CaSn4Te5 in I4/mmm, no. 139
functional: hybrid DFT (HSE06)
calculated smallest direct gap: 0.54 eV
calculated fundamental gap including spin–orbit effects: 0.33 eV

Ca2Ge7O16 in P-4b2, no. 117, Ge self-interstitial
functional: hybrid DFT (HSE06)
remark: further charges may be stable
trap level E_t − E_v (4+/2+): 2.01 eV
trap depth E_c − E_t (4+/2+): 3.09 eV
trap level E_t − E_v (2+/0): 3.70 eV
trap depth E_c − E_t (2+/0): 1.41 eV

AlGa2Hf3NiRh2 in Amm2, no. 38
functional: DFT (r2SCAN)
number of electrons in occupied 4s states per Ga atom: 1.1
band center ε_4s − E_F of occupied Ga states: -6.93 eV
number of electrons in occupied 4p states per Ga atom: 2.4
band center ε_4p − E_F of occupied Ga states: -3.07 eV
number of electrons in occupied 3p states per Al atom: 2.3
band center ε_3p − E_F of occupied Al states: -3.07 eV

FNdSe in P4/nmm, no. 129, electrons
functional: hybrid DFT (HSE06)
Seebeck coefficient S at T = 600 K and doping concentration 1e+18 cm⁻³: -471 μV K⁻¹
Seebeck coefficient S at T = 600 K and doping concentration 1e+19 cm⁻³: -276 μV K⁻¹
Seebeck coefficient S at T = 600 K and doping concentration 1e+20 cm⁻³: -108 μV K⁻¹

Cu2ZnZr in Fm-3m, no. 225, dilute Si solute
functional: DFT (r2SCAN)
remark: it replaces Zn; with a chemical potential of -0.35 eV for the replaced atom
dissolution energy from the elemental solute: -0.79 eV

GdPt in Pnma, no. 62
functional: DFT (r2SCAN)
nearest-neighbour bond length d(Gd–Pt): 2.90 angstrom

Cu2GaPd4Sr in R-3m, no. 166
functional: DFT (r2SCAN)
volume-normalised absorption cross-section of a small spherical particle in water over 400–700 nm: 23 μm²/μm³
volume-normalised absorption cross-section of a small spherical particle in water over 700–1350 nm: 6.3 μm²/μm³

Al2SrTe4 in I422, no. 97, Rb substituting for Sr
functional: a hydrogen-like model (on r2SCAN's band mass)
remark: a hydrogen-like estimate
acceptor level above the VBM: 0.04 eV
depth ΔE of the deepest defect level from the closer of E_c and E_v: 0.04 eV

AgGa2Ti in P4/mmm, no. 123
functional: DFT (r2SCAN)
modulus of rigidity (G): 55.1 GPa
Young modulus: 143 GPa
Poisson's ratio (μ): 0.30
mass per unit volume: 7.71 g/cm^3
bulk modulus under hydrostatic loading: 117 GPa
elastic anisotropy index Aᵁ: 0.20

GeLaNRh2 in Cmcm, no. 63
functional: DFT (r2SCAN)
mean Bader effective charge Q_B of La: 1.73 e
mean Bader effective charge Q_B of Rh: -0.27 e
mean Bader effective charge Q_B of Ge: 0.18 e
mean Bader effective charge Q_B of N: -1.37 e

CdS2Te3Zn4 in R3m, no. 160, -1.6% isotropic strain within the (10-10) plane
functional: hybrid DFT (HSE06)
atomic volume: 25.9 Å^3/atom

CuInTe3Ti in Cmcm, no. 63
functional: r2SCAN+rVV10
band center ε_3d − E_F of occupied Ti states: -2.36 eV
number of electrons in occupied 5s states per Te atom: 1.8
band center ε_5s − E_F of occupied Te states: -11.74 eV
number of electrons in occupied 5p states per Te atom: 4.5
band center ε_5p − E_F of occupied Te states: -3.32 eV

C7H7N3O6 in P-1, no. 2
functional: r2SCAN+rVV10
hull distance: 292 meV/atom
cohesive energy E_c: 4.89 eV/atom
mass per unit volume: 1.77 g/cm^3

L21 Au2CeIn
functional: DFT (r2SCAN)
incompressibility: 85 GPa

Hf2MnN5Ta in C2/m, no. 12
functional: DFT (r2SCAN)
maximum local magnetic moment: 3.70 μ_B
μ_0M_s: 0.00 T
energy change from FM to the most stable non-FM ordering: -171 meV per magnetic atom

MoN2Re2 in R-3m, no. 166
functional: Meep, on r2SCAN
wire-grid polarisation extinction ratio for 365 nm light: 37.3 dB
wire-grid polarizer transmittance at 365 nm: 63 %